First-principles data

r2SCAN predicts that lanthanum iridium antimonide (La₅IrSb₂) (space group Pnma, #62) has a total spin moment of 0.00 μB/formula unit.
r2SCAN gives KPt6B4 (space group P-3m1) a total magnetic moment per formula unit of 0.00 μB.
r2SCAN gives vanadium rhodium germanide (VRh₃Ge₂) (space group Pmc2₁, #26) a magnetic moment of 2.66 μB/formula unit.
r2SCAN gives the Sc-Mg-Al compound ScMg₂Al₂₀ (space group Cmmm, #65) a net moment of 0.00 μB/formula unit.
r2SCAN predicts that BaSbTe₃ (space group P2₁2₁2₁, #19) has a total magnetic moment of 0.00 μB per formula unit.
r2SCAN predicts that nickel aluminum oxide (Ni₂AlO₄) (space group P4₃32, #212) has a total magnetic moment of 3.00 μB/formula unit.
r2SCAN gives lanthanum magnesium osmium oxide (LaMgOsO₆) (space group P312, #149) a net moment of 1.00 μB/formula unit.
PBEsol gives the Fe-Co-Pd-Ni compound Fe₃CoPdNi (space group P3m1, #156) (remark: another spin order may be lower) a total spin moment of 10.53 μB/formula unit.
r²SCAN+rVV10 predicts that C12H10CuN2O6 (space group Cc) has a magnetic moment per formula unit of 0.00 μB.
PBEsol predicts that HfGeAs (space group P4/nmm) has a magnetic moment per formula unit of 0.00 μB.
r²SCAN+U gives Y3Fe2Al3O12 (space group Ia-3d) a magnetic moment of 0.00 μB per formula unit.
r2SCAN gives cesium cobalt nickel fluoride (Cs₃Co₂NiF₉) (space group Cm, #8) (remark: another spin order may be lower) a total spin moment of 2.00 μB per formula unit.